When an arsenic vacancy in CuAl₃As₂Se₂ (P-4m2) (in the growth that favours it most) is calculated with r2SCAN with HSE06 band edges (remark: further charges may be stable), the defect formation energy of the +1 charge state for E_F at the valence band edge is 3.09 eV, the defect formation energy of the 0 charge state for E_F at the valence band edge is 4.40 eV, the defect formation energy of the -1 charge state for E_F at the valence band edge is 4.99 eV, the defect formation energy of the -2 charge state for E_F at the valence band edge is 6.94 eV and the defect formation energy of the -3 charge state for E_F at the valence band edge is 9.03 eV. When Li on Hg's site in Na4HgP2 (R-3m) is calculated with r2SCAN+rVV10 with HSE06 band edges (remark: further charges may be stable), the unpaired electron number in the q = 0 state is 1 and the unpaired electron number in the q = -1 state is 0.00.